Computed values

1. CsY(SeO3)Cl2 in P21/c: r2SCAN+rVV10 ratio of bulk modulus to shear modulus 2.01, longitudinal acoustic velocity 3.54 km/s, transverse acoustic velocity 1.93 km/s, Debye velocity 2.16 km/s, Debye temperature (Θ_D) 221 K, theoretical minimum κ_L 0.49 W m-1 K-1
2. Ge4Si3C in P3m1: DFT (PBEsol) (remark: without LO-TO splitting) ω_max(Γ) 617 1/cm